DFT results

Crystal & Symmetry & Theory & Result \\
\hline
Rb2Mg2S3 & C2/m & r²SCAN+rVV10 & stiffness matrix element C$_{44}$ 20.4 GPa; stiffness matrix element C$_{55}$ 9.0 GPa; stiffness matrix element C$_{66}$ 11.6 GPa; stiffness matrix element C$_{15}$ 2.1 GPa; stiffness matrix element C$_{25}$ -1.8 GPa; stiffness matrix element C$_{35}$ -0.6 GPa \\
Ba5Er8Zn4O21 & I4/m & DFT-r2SCAN & stiffness matrix element C$_{16}$ 7.1 GPa \\
LaScGa2 & P4/mmm & DFT-r2SCAN & stiffness matrix element C$_{11}$ 87.9 GPa; stiffness matrix element C$_{12}$ 62.5 GPa; stiffness matrix element C$_{13}$ 50.1 GPa; stiffness matrix element C$_{33}$ 119 GPa; stiffness matrix element C$_{44}$ 53.6 GPa; stiffness matrix element C$_{66}$ 59.7 GPa \\
AgIn6Sn & P-1 & DFT-r2SCAN & stiffness matrix element C$_{45}$ -1.5 GPa; stiffness matrix element C$_{46}$ -2.2 GPa; stiffness matrix element C$_{56}$ -0.2 GPa \\
B$_2$Ir$_3$Lu & #191 & DFT-r2SCAN & stiffness matrix element C$_{11}$ 479 GPa; stiffness matrix element C$_{12}$ 137 GPa; stiffness matrix element C$_{13}$ 211 GPa; stiffness matrix element C$_{33}$ 364 GPa; stiffness matrix element C$_{44}$ 138 GPa \\
B$_4$Mo$_3$Ti$_3$ & #38 & DFT-r2SCAN & stiffness matrix element C$_{44}$ 213 GPa; stiffness matrix element C$_{55}$ 200 GPa; stiffness matrix element C$_{66}$ 208 GPa \\
Sr5Au2N2 & C2/m & r²SCAN+rVV10 & stiffness matrix element C$_{44}$ 12.4 GPa; stiffness matrix element C$_{55}$ 18.9 GPa; stiffness matrix element C$_{66}$ 23.1 GPa; stiffness matrix element C$_{15}$ -0.2 GPa; stiffness matrix element C$_{25}$ 1.0 GPa; stiffness matrix element C$_{35}$ -2.1 GPa \\
O$_7$Ti$_2$V$_2$ & #1 & r²SCAN+U & stiffness matrix element C$_{44}$ 45.1 GPa; stiffness matrix element C$_{55}$ 48.1 GPa; stiffness matrix element C$_{66}$ 63.0 GPa; stiffness matrix element C$_{14}$ -0.8 GPa; stiffness matrix element C$_{15}$ 4.9 GPa; stiffness matrix element C$_{16}$ 12.8 GPa \\